First-principles data

tetragonal CuIn3N2S2 in #115 was studied in rev-vdW-DF2, where its unit-cell volume (Z = 1) equals 147.5 Å³.
Within PBEsol+SOC, orthorhombic Be8HfNb3 in #69 is found to have a unit-cell volume (Z = 4) of 563.1 Å³.
orthorhombic FeCoB in #46 was studied in GGA-PBE, where its volume of the conventional unit cell equals 106.8 Å³ and its number of formula units Z equals 4.
Within GGA-PBE, Hg5S3Se2 in R3m is found to have a unit-cell volume (hexagonal axes) of 855.6 Å³ and a number of formula units Z of 3.
Within PBEsol+D3(BJ), NaGaH4 in F-43m is found to have a conventional cell volume of 287.5 Å³, a number of atoms in the cell of 24 and a volume per atom of 11.98 Å³.
tetragonal ZrGaSn2 in #139 was studied in GGA-PBEsol, where its unit-cell volume equals 167.6 Å³, its number of formula units Z equals 2 and its volume per atom equals 20.95 Å³.
Within r2SCAN+rVV10, trigonal Cs3LiPu2Cl9 in #164 is found to have a unit cell volume (Z = 1) of 462.9 Å³ and a volume per atom of 30.86 Å³.
orthorhombic Ti3VSi8 in #21 was studied in GGA-PBEsol, where its volume of the unit cell equals 323.9 Å³ and its number of atoms in the cell equals 24.
Within r2SCAN+D3(BJ)-ATM, InBiS3 in Pnma is found to have a conventional cell volume (20 atoms) of 479.8 Å³ and a volume per atom of 23.99 Å³.
monoclinic Tl2PuI4Br2 in #12 was studied in r2SCAN+rVV10, where its conventional cell volume equals 699.8 Å³ and its number of formula units Z equals 2.
Within r2SCANh, tetragonal Li2ZnGeS4 in #121 is found to have a cell volume (16 atoms) of 314.1 Å³.
InAlN2 in I-42d was studied in BEEF-vdW, where its cell volume (16 atoms) equals 210.4 Å³ and its volume per atom equals 13.15 Å³.